Simulation summary

With r²SCAN+rVV10 shifted to the HSE06 gap, we obtain for C9H6N2O2S (P-1) a theoretical excess of the optical onset over the energy gap of 0.06 eV, a direct-transition absorption onset at α = 10 × 10⁴ cm⁻¹ of 3.08 eV, an α_direct at λ = 589 nm of 0.00 per μm and an ideal PCE at 0.5 μm absorber thickness (direct transitions only) of 4.4 %. Calculations on KNaCuP (P2_1/m) with r²SCAN shifted to the HSE06 gap yield a theoretical excess of the optical onset over the energy gap of 0.48 eV, a direct-transition absorption onset at α = 10 × 10⁴ cm⁻¹ of 2.10 eV and an ideal PCE at 0.5 μm absorber thickness (direct transitions only) of 16.3 %. Calculations on Na2NdYSe4 (P2/m) with r²SCAN+rVV10 shifted to the HSE06 gap (remark: 4f levels left out) yield a theoretical excess of the optical onset over the energy gap of 0.76 eV, a direct-transition absorption onset at α = 10 × 10⁴ cm⁻¹ of 3.46 eV, an α_direct at λ = 589 nm of 0.00 per μm and an ideal PCE at 0.5 μm absorber thickness (direct transitions only) of 3.0 %. With r²SCAN+rVV10 shifted to the HSE06 gap, we obtain for CdBe4Te5 (I-4m2) a theoretical excess of the optical onset over the energy gap of 0.76 eV, a direct-transition absorption onset at α = 10 × 10⁴ cm⁻¹ of 3.44 eV, an α_direct at λ = 589 nm of 0.00 per μm and an ideal PCE at 0.5 μm absorber thickness (direct transitions only) of 2.6 %. With r²SCAN+rVV10 shifted to the HSE06 gap, we obtain for HfSeS (P21/m) a theoretical excess of the optical onset over the energy gap of 0.90 eV, a direct-transition absorption onset at α = 10 × 10⁴ cm⁻¹ of 2.46 eV, an α_direct at λ = 589 nm of 0.31 per μm and an ideal PCE at 0.5 μm absorber thickness (direct transitions only) of 11.4 %. Calculations on MgV8(PO4)12 (P1) with r²SCAN+U shifted to the HSE06 gap yield a theoretical excess of the optical onset over the energy gap of 0.04 eV, a direct-transition absorption onset at α = 10 × 10⁴ cm⁻¹ of 3.48 eV, an α_direct at λ = 589 nm of 0.27 per μm and an ideal PCE at 0.5 μm absorber thickness (direct transitions only) of 19.5 %. Calculations on TlAgTe (Pnma) with r²SCAN+rVV10 shifted to the HSE06 gap yield a theoretical excess of the optical onset over the energy gap of 0.23 eV, a direct-transition absorption onset at α = 10 × 10⁴ cm⁻¹ of 1.71 eV, an α_direct at λ = 589 nm of 34 per μm and an ideal PCE at 0.5 μm absorber thickness (direct transitions only) of 26.4 %. With r²SCAN shifted to the HSE06 gap, we obtain for Ag5AuF6 (C2/m) a theoretical excess of the optical onset over the energy gap of 0.53 eV, a direct-transition absorption onset at α = 10 × 10⁴ cm⁻¹ of 2.90 eV, an α_direct at λ = 589 nm of 0.00 per μm and an ideal PCE at 0.5 μm absorber thickness (direct transitions only) of 12.2 %. Calculations on AgIn5Se8 (P-42m) with r²SCAN+rVV10 shifted to the HSE06 gap yield a theoretical excess of the optical onset over the energy gap of 0.12 eV, a direct-transition absorption onset at α = 10 × 10⁴ cm⁻¹ of 2.63 eV, an α_direct at λ = 589 nm of 4.8 per μm and an ideal PCE at 0.5 μm absorber thickness (direct transitions only) of 28.0 %. Calculations on Rb2CoPdO4 (Amm2) with r²SCAN+U shifted to the HSE06 gap yield a theoretical excess of the optical onset over the energy gap of 0.02 eV, a direct-transition absorption onset at α = 10 × 10⁴ cm⁻¹ of 2.35 eV, an α_direct at λ = 589 nm of 0.00 per μm and an ideal PCE at 0.5 μm absorber thickness (direct transitions only) of 14.3 %. With r²SCAN+rVV10 shifted to the HSE06 gap, we obtain for Tl3Pb2NpS6 (C2/m) a theoretical excess of the optical onset over the energy gap of 0.15 eV, a direct-transition absorption onset at α = 10 × 10⁴ cm⁻¹ of 1.78 eV, an α_direct at λ = 589 nm of 13 per μm and an ideal PCE at 0.5 μm absorber thickness (direct transitions only) of 28.6 %. With r²SCAN+rVV10 shifted to the HSE06 gap, we obtain for AgInTeSe (I2_12_12_1) a theoretical excess of the optical onset over the energy gap of 0.06 eV, a direct-transition absorption onset at α = 10 × 10⁴ cm⁻¹ of 2.22 eV, an α_direct at λ = 589 nm of 8.6 per μm and an ideal PCE at 0.5 μm absorber thickness (direct transitions only) of 28.9 %. With r²SCAN+rVV10 shifted to the HSE06 gap, we obtain for AgAl2Te3I (Cm) a theoretical excess of the optical onset over the energy gap of 0.41 eV, a direct-transition absorption onset at α = 10 × 10⁴ cm⁻¹ of 3.44 eV, an α_direct at λ = 589 nm of 0.18 per μm and an ideal PCE at 0.5 μm absorber thickness (direct transitions only) of 12.5 %. With r²SCAN+rVV10 shifted to the HSE06 gap, we obtain for KGe2Se4 (Cm) a theoretical excess of the optical onset over the energy gap of 0.31 eV, a direct-transition absorption onset at α = 10 × 10⁴ cm⁻¹ of 3.03 eV, an α_direct at λ = 589 nm of 0.00 per μm and an ideal PCE at 0.5 μm absorber thickness (direct transitions only) of 10.0 %. Calculations on LiAcPH (P4/nmm) with r²SCAN shifted to the HSE06 gap yield a theoretical excess of the optical onset over the energy gap of 0.11 eV, a direct-transition absorption onset at α = 10 × 10⁴ cm⁻¹ of 2.25 eV, an α_direct at λ = 589 nm of 2.2 per μm and an ideal PCE at 0.5 μm absorber thickness (direct transitions only) of 28.4 %. With r²SCAN shifted to the HSE06 gap, we obtain for WO3 (Pnma) a theoretical excess of the optical onset over the energy gap of 0.38 eV, a direct-transition absorption onset at α = 10 × 10⁴ cm⁻¹ of 2.95 eV, an α_direct at λ = 589 nm of 0.00 per μm and an ideal PCE at 0.5 μm absorber thickness (direct transitions only) of 11.6 %.